DFT (r2SCAN) run on Ba3Cu6SiGe2 (C2/m, no. 12), +1.5% biaxial strain in the (001) plane finished: maximum first-shell bond length around barium = 3.744 Å, strain perpendicular to the (001) plane = -0.558 %